Calculated properties

At the r²SCAN+rVV10 level, Cl6Mo2Te6W3 (P31m) shows a density of 6.71 g/cm3, a formation energy ΔE_cp relative to the most competing phases of 25 meV/atom and a cohesive energy (E_coh) of 4.17 eV per atom. At the DFT-r2SCAN level, Ti3Pd3Si2As (P-62m) shows a density of 7.24 g/cm3, a formation energy ΔE_cp relative to the most competing phases of 55 meV/atom, a cohesive energy (E_coh) of 5.10 eV per atom and a DOS at E_F of 0.44 per eV per atom. At the DFT-r2SCAN level, Th3OsRhSb3 (P3m1) shows a density of 10.17 g/cm3, a formation energy ΔE_cp relative to the most competing phases of 79 meV/atom and a cohesive energy (E_coh) of 5.79 eV per atom. According to r²SCAN+rVV10, HoCuSb2 (P4/nmm) has a density of 8.84 g/cm3, a formation energy ΔE_cp relative to the most competing phases of 2 meV/atom and a DOS at E_F of 0.29 per eV per atom. At the DFT-r2SCAN level, Ag2Gd2Zn (P4/mbm) shows a density of 8.47 g/cm3, a formation energy ΔE_cp relative to the most competing phases of 100 meV/atom, a cohesive energy (E_coh) of 3.25 eV per atom and a DOS at E_F of 0.80 per eV per atom. According to r²SCAN+rVV10, BiBrMnS2 (C2/m) has a density of 5.85 g/cm3, a formation energy ΔE_cp relative to the most competing phases of -16 meV/atom and a cohesive energy (E_coh) of 3.58 eV per atom. According to DFT-r2SCAN, ScNbO (P4/nmm) has a density of 6.14 g/cm3, a formation energy ΔE_cp relative to the most competing phases of 129 meV/atom, a cohesive energy (E_coh) of 6.43 eV per atom and a DOS at E_F of 0.44 per eV per atom. According to DFT-r2SCAN, B2 CdHo has a density of 9.06 g/cm3 and a DOS at E_F of 0.81 per eV per atom. According to optB86b-vdW, K2InBrCl2 (Immm) has a density of 2.92 g/cm3. At the DFT-r2SCAN level, BaIrSm (Pbcm) shows a density of 8.59 g/cm3 and a DOS at E_F of 0.651 per eV per atom. At the DFT-PBE level, Al2Pt4Y (P42/mnm) shows a density of 12.66 g/cm3, a cohesive energy (E_coh) of 5.73 eV per atom and a DOS at E_F of 0.37 per eV per atom. According to r²SCAN+rVV10, AgP2Se6V (C2) has a density of 4.90 g/cm3, a formation energy ΔE_cp relative to the most competing phases of -19 meV/atom and a cohesive energy (E_coh) of 3.52 eV per atom. According to r²SCAN+U, AlMo2O6V (R3) has a density of 5.72 g/cm3 and a formation energy ΔE_cp relative to the most competing phases of 25 meV/atom. According to r²SCAN+rVV10, BeIrSi2Th (I4mm) has a density of 9.74 g/cm3, a cohesive energy (E_coh) of 6.25 eV per atom and a DOS at E_F of 0.278 per eV per atom. According to r²SCAN+rVV10, IInS3Ta (P-1) has a density of 4.11 g/cm3, a formation energy ΔE_cp relative to the most competing phases of 150 meV/atom and a cohesive energy (E_coh) of 4.42 eV per atom. According to DFT-r2SCAN, AlAuLu (P-62m) has a density of 11.16 g/cm3, a cohesive energy (E_coh) of 4.63 eV per atom and a DOS at E_F of 0.48 per eV per atom.